{"formula": "Eu2SiO4(CO3)", "sg": "P-1", "xc": "r2SCAN meta-GGA", "conventional cell volume [Å³]": 262.9, "number of atoms in the cell": 22, "volume per atom [Å³]": 11.95}
{"formula": "CuI₂Br₄", "sg": "P1", "xc": "r²SCAN+rVV10", "unit cell volume (Z = 1) [Å³]": 218.0}
{"formula": "H-LaBO3", "sg": "P21/m", "xc": "DFT (PBE)", "unit cell volume [Å³]": 131.5, "number of formula units Z": 2}
{"formula": "ScMn₂Pt₉", "sg": "P4/mmm", "xc": "r2SCAN meta-GGA", "unit cell volume [Å³]": 182.6, "number of atoms in the cell": 12, "volume per atom [Å³]": 15.22}
{"formula": "CaMnSnO₄", "sg": "Pmc2₁", "xc": "r²SCAN+U", "cell volume [Å³]": 171.2, "number of formula units Z": 2}
{"formula": "SnGe₃", "sg": "P-4m2", "xc": "r2SCAN meta-GGA", "volume of the conventional unit cell [Å³]": 103.1, "number of formula units Z": 1}
{"formula": "CoCr₃O₆", "sg": "R-3", "xc": "r²SCAN+U", "volume of the conventional unit cell (hexagonal axes) [Å³]": 565.2, "number of formula units Z": 6}
{"formula": "CrV3", "sg": "P4/nmm", "xc": "DFT-LDA", "unit cell volume [Å³]": 96.67, "number of atoms in the cell": 8}
{"formula": "YTaC₂", "sg": "R-3m", "xc": "r2SCAN meta-GGA", "cell volume (hexagonal axes, Z = 3) [Å³]": 157.8}
{"formula": "CaCO₃", "sg": "Pnma", "xc": "MACE-MPA-0 (machine-learned potential)", "unit cell volume [Å³]": 256.7, "number of formula units Z": 4, "volume per atom [Å³]": 12.83}
{"formula": "SnSi₁₁", "sg": "Cm", "xc": "GFN1-xTB (tight binding)", "volume of the conventional unit cell [Å³]": 544.0, "number of formula units Z": 2, "volume per atom [Å³]": 22.67}
{"formula": "Rb₆SnI₁₀", "sg": "P-31c", "xc": "r²SCAN+rVV10", "cell volume V [Å³]": 1404, "number of atoms in the cell": 34}